HSE06 gives V$_{3}$O$_{4}$ (I4$_{1}$md, tetragonal) a calculated least direct gap of 1.71 eV, a density of 5.13 g/cm³ and an energy above competing phases of 68 meV/atom.